DFT results

| crystal | symmetry | system | method | remark | result |
|---|---|---|---|---|---|
| orthorhombic YSc2Mg2 | Cmcm | - | r²SCAN | metallic, and in good metals electrons carry most of the heat | bulk over shear modulus 2.26; longitudinal sound speed 5.07 km/s; transverse sound speed 2.67 km/s; mean sound speed 2.99 km/s; Debye temperature 302 K; minimum lattice thermal conductivity 0.67 W/(m K) |
| tetragonal digold sulfide | P4/nmm | - | r2SCAN+rVV10 | - | states at the Fermi level 0.006 per eV per atom |
| orthorhombic Bi3NF6 | Pbcm | - | r²SCAN | - | highest polar longitudinal frequency 608 cm-1 |
| trigonal TlNiMo2O8 | P-3m1 | - | r2SCAN+U | - | magnetic moment 0.00 μB/atom |
| tetragonal K2MnFeCl6 | I4/m | - | r2SCAN+U | - | volume 24.6 Å³/atom |
| tetragonal CeRh2Ge2 | I4/mmm | - | r²SCAN | - | calculated band gap 0.00 eV |
| rhombohedral Ba3W2O9(01-12)/γ-Sr2GeSe4(010) stack | - | - | r2SCAN+rVV10 | - | work of separation 0.87 J/m²; shortest distance across 2.43 Å; interface dipole -0.39 eV |
| tetragonal ZrTiPdCu | P4mm | - | r²SCAN | - | field gradient Vzz (Cu) -1.80 ×10²¹ V/m²; field gradient's asymmetry (Cu) 0.00; quadrupole coupling size (Cu) 9.55 MHz; highest NQR line (Cu) 4.77 MHz |
| hexagonal Cs4PtSn9 | P63mc | - | r2SCAN+rVV10 | - | magnetic moment 0.00 μB/atom |
| monoclinic Tl3ScSe3 | P21/m | - | r2SCAN+rVV10 | - | electrons per atom (filled shells, Tl 6s) 1.8; band centre from the valence band top (filled shells, Tl 6s) -4.97 eV; electrons per atom (filled shells, Tl 6p) 1.1; electrons per atom (filled shells, Sc 3d) 1.6; electrons per atom (filled shells, Se 4p) 4.6; band centre from the valence band top (filled shells, Se 4p) -2.36 eV |
| Fm-3m KCl(110) on R-3m RbSmSe2(10-14), fit 2 | - | - | r2SCAN+rVV10 | - | work of separation 0.368 J/m²; shortest distance across 2.91 Å; interface dipole -0.937 eV |
| orthorhombic Na4Mn2O5 | Fddd | - | HSE06 | - | sizes of the largest moments within atomic spheres (Mn) 3.26 μB |
| hexagonal AlN(10-10)/hexagonal CdSe(10-10) | - | - | r2SCAN+rVV10 with HSE06 band edges | - | valence offset (film less substrate) -1.32 eV; conduction offset (film less substrate) 2.87 eV |
| MoO3 | Pc | - | r2SCAN + SOC | - | undoped Seebeck coefficient (best conducting, 900 K) -369 μV/K; undoped Seebeck coefficient (second, 900 K) -278 μV/K; undoped Seebeck coefficient (third, 900 K) -580 μV/K |
| Co2Si on Si(111), with segregated Se | - | - | r2SCAN with HSE06 band edges | this method failed its lab check | electron barrier 0.08 eV; hole barrier 1.03 eV |
| orthorhombic HoRu2SiC | Cmcm | - | r2SCAN with the coupling to phonons | - | Sommerfeld coefficient γ in r2SCAN, with any correction for spin-orbit coupling 7.07 mJ/(mol K²) |
| rhombohedral Hf12ZrN7 | R-3 | interchange of one Hf atom and one Zr atom, charge: 0 | r²SCAN | - | energy to exchange two nearby atoms -0.03 eV |
| Cs2KInBi2 | Ibam | - | r2SCAN+rVV10 | - | mean Bader basin volume (Cs) 45.5 Å³; mean Bader basin volume (K) 23.3 Å³; mean Bader basin volume (In) 27.9 Å³; mean Bader basin volume (Bi) 59.6 Å³ |
| tetragonal CrAgAu6 | P4/mmm | - | r2SCAN + SOC | - | orbital moments (spins along c, Ag) 0.002 μB; orbital moments (spins along a, Ag) 0.004 μB |
| hexagonal HfPd2Si | P63/mmc | - | HISS | - | density of states within about 0.2 eV of the Fermi level 0.469 states/eV per atom |
| (101) tetragonal TaRu3Ge2 surface | P4/mmm | 11.4 Å film | r2SCAN+SOC | - | density of states within about 0.2 eV of the Fermi level 0.468 states/eV per atom |
| orthorhombic Cu2Au3Zn4 | Immm | - | r²SCAN | - | states at Fermi level with spin-orbit coupling 0.33 per eV per atom |
| Y2CoRu3 | R-3m | (0001) surface, ending in Co over Y and, on the other side, ending in Y over 3 Ru | r²SCAN | - | mean surface energy 1.87 J/m²; mean tensile surface stress averaged over directions 2.6 N/m |
| ScIr on InAs(001) | - | - | r²SCAN | - | interface energy 0.28 J/m² |